Computed values

GaInS₃ (space group #36) by r2SCAN+rVV10 -> hole mass in the heaviest direction 2.56 mₑ, holes' distance to the next band at their edge 0.51 eV, electrons' least distance to the next band, among the states near their edge 0.52 eV, holes' least distance to the next band, among the states near their edge 0.02 eV, distance from the electrons' edge to the other spin's 0.00 eV, distance from the holes' edge to the other spin's 0.00 eV